According to r²SCAN+U, BaYbCo4O7 (space group Cc) has a total magnetic moment of 2.00 μB/formula unit.
At the PBEsol level, tetragonal perovskite SRO (space group I4/mcm) shows a total magnetic moment of 1.78 μB/formula unit.
According to r²SCAN+rVV10, B7Se3 (space group C2/m) has a total magnetic moment of 0.00 μB/formula unit.
According to r2SCAN, KPb2F5 (space group P2_1/c) has a total magnetic moment of 0.00 μB/formula unit.
At the r²SCAN+U level, Ba2AlMoO6 (space group I4/mmm) shows a total magnetic moment of 0.00 μB/formula unit.
According to r²SCAN+rVV10, LaLuTe3 (space group P2_1/m) has a total magnetic moment of 0.00 μB/formula unit.
According to r2SCAN, Na3CoO3 (space group P-1) has a total magnetic moment of 0.00 μB/formula unit.
At the r2SCAN level, Y4AsS3 (space group I4/mmm) shows a total magnetic moment of 0.00 μB/formula unit.